DFT results

1. Ca-Ag compound CaAg5 (F-43m, #216): GGA-PBEsol Drude plasma energy ħω_p averaged over directions 5.474 eV, orientation-averaged ρλ product 13.34 10⁻¹⁶ Ω m², Poisson's ratio (Voigt–Reuss–Hill average) 0.366, polycrystalline P-wave velocity 3.765 km s⁻¹, polycrystalline shear wave velocity 1.728 km s⁻¹, Debye temperature ΘD from the average sound velocity 216.4 K